Computed values

Calculations on Hg3Zn2Te5 (Cm) with HSE yield a unit cell volume of 652.9 Å³ and a number of formula units Z of 2.
With r²SCAN, we obtain for La3Ni6Zn5 (Immm) a unit cell volume (Z = 2) of 472.1 Å³.
With PET-MAD-S 1.6 (machine-learned potential), we obtain for TiWRu2 (P4/mmm) a conventional cell volume (Z = 1) of 58.46 Å³ and a volume per atom of 14.61 Å³.
With rVV10, we obtain for HfGeSn2Se8 (P-1) a unit cell volume of 314.9 Å³ and a number of atoms in the cell of 12.